IrRhMg4Ge2 (space group P-6m2) by r²SCAN → mean Bader effective charge Q_B of Mg 1.54 e, mean Bader effective charge Q_B of Rh -2.47 e, mean Bader effective charge Q_B of Ir -2.89 e, mean Bader effective charge Q_B of Ge -0.41 e
RhTi3C2 (space group P6_3/mmc) by r²SCAN → formation energy -0.90 eV atom⁻¹
Li as an interstitial at the interface of SiO2 on Si(001), abrupt model, 1.69×10¹⁴ per cm² by HSE (remark: a lone dopant may differ; an idealized interface; this method failed its lab check) → segregation energy from bulk Si -0.88 eV
Zr2MgScO (space group P4/mmm) by r²SCAN → 3d-projected electron count per Sc site in the occupied bands 1.9, DOS-weighted average of E − E_F over occupied Sc 3d states -1.68 eV, 4d-projected electron count per Zr site in the occupied bands 3.2, DOS-weighted average of E − E_F over occupied Zr 4d states -1.56 eV, 2p-projected electron count per O site in the occupied bands 4.9, DOS-weighted average of E − E_F over occupied O 2p states -7.07 eV
MgCl2(0001) on Ba5Ta4O15(0001) by r2SCAN+rVV10 → W_sep 0.231 J m-2, shortest film–substrate distance 3.32 Å, interface dipole Δ 0.167 eV
GdLiTe2 (space group R-3m) by r2SCAN+rVV10 → NN Li–Te separation 3.04 Å, NN Gd–Te separation 3.10 Å
InIrTcTa (space group P4_2/mmc) by GGA-PBEsol → volume per atom 16.0 Å³ per atom
double perovskite NbAlSr2O6 by HSE06+BSE → binding energy of the first direct exciton 0.749 eV, n_BSE(589 nm) 2.186
CuMnHfS4 (space group Imma) by r²SCAN → averaged Cu self-IFC 71 N/m, averaged Mn self-IFC 113 N/m, averaged Hf self-IFC 158 N/m, averaged S self-IFC 131 N/m
Al2Ag2Se3S (space group C2), T/K = 300 by r²SCAN → median mean free path of heat-carrying phonons 4.5 nm, median group velocity of heat-carrying phonons 1.4 km/s, median lifetime of heat-carrying phonons 3.8 ps
Zn2SrBaGe2 (space group P-3m1) by r²SCAN → shear modulus of elasticity 37.0 GPa, Young's modulus of elasticity 88.5 GPa, Poisson coefficient 0.20, theoretical density 5.34 g cm⁻³, K 47.7 GPa, universal elastic anisotropy index 0.32
Dy3CuGeSe7 (space group P63), Al on Ge's site, in the growth that favours it most by r2SCAN with HSE06 band edges (remark: further charges may be stable) → E_f(q = 0, E_F = E_VBM) 1.01 eV, E_f(q = -1, E_F = E_VBM) 1.25 eV